Crystal & Symmetry & Case & Theory & Remark & Result \\
\hline
amorphous Si84Mg16 oxynitride with 69% N & - & - & r2SCAN+rVV10 & a learned potential made the glass & average BEC of Mg 2.11 e; average BEC of N -2.32 e; average BEC of O -1.99 e; average BEC of Si 3.19 e \\
Ba3Sc2O7 & I4/mmm & (103) surface, ending in O over Ba & r2SCAN & - & work function φ 4.5 eV \\
Ac3Bi2Te & Immm & - & r2SCAN+rVV10 & - & volume-normalized absorption cross section of a small nanosphere in water (400–700 nm) 9.1 μm²/μm³; volume-normalized absorption cross section of a small nanosphere in water (700–1350 nm) 7.9 μm²/μm³ \\
chalcopyrite CdGeAs2 & I-42d & - & r2SCAN+rVV10 & - & DOS-weighted average of E − E_VBM over occupied As 4s states -10.96 eV; electron occupation of the 4p subshell per arsenic atom 3.9; DOS-weighted average of E − E_VBM over occupied As 4p states -2.86 eV \\
(Ga₂O₃)₀.₆₀₂(In₂O₃)₀.₂₅(ZnO)₀.₁₄₈ glass & - & - & r2SCAN+rVV10 & a learned potential made the glass; this method failed its lab check; its conductivities tend to be low & κAF(100 K) 0.470 W/m-K; κAF(150 K) 0.620 W/m-K; κAF(200 K) 0.721 W/m-K; κAF(250 K) 0.790 W/m-K; κAF(400 K) 0.898 W/m-K; κAF(500 K) 0.930 W/m-K \\
Ba₂NpO₁₀P₂ & C2/m, #12 & - & r2SCAN & - & DOS effective mass md* of the conduction band 11 m0; CB effective density of states at 300 K 8.7e+20 cm⁻³; ΔE to next CB (same spin) 0.00 eV; energy separation to the opposite-spin conduction band minimum 0.31 eV; hole density-of-states effective mass 28 m0; valence-band effective DOS at 300 K 3.7e+21 cm⁻³ \\
PdMg₂O₄ & Cmmm, #65 & conduction electrons & HSE06+SOC & - & thermopower S with 1e+18 carriers/cm³ at 900 K -753 uV/K; thermopower S with 1e+19 carriers/cm³ at 900 K -555 uV/K; thermopower S with 1e+20 carriers/cm³ at 900 K -359 uV/K; thermopower S with 1e+21 carriers/cm³ at 900 K -177 uV/K \\
ordered WSe₁.₅S₀.₅ & P-6m2, #187 & - & r2SCAN+rVV10 & - & bulk modulus B 54 GPa \\
SnY₃N & Pm-3m, #221 & - & r2SCAN & - & atomic volume 22 Å^3/atom \\
Cu₂Sr₂TeO₆Br₂ & P2₁/c, #14 & - & r2SCAN & - & bulk modulus B 56 GPa \\
CeLaBr₆ & P-6, #174 & - & r2SCAN+U & - & electron occupation of the 4p subshell per bromine atom 5.4; DOS-weighted average of E − E_VBM over occupied Br 4p states -2.10 eV \\
GaPSe2S2 & P21/c & - & r2SCAN & - & magnetic moment 0.0 μB/atom \\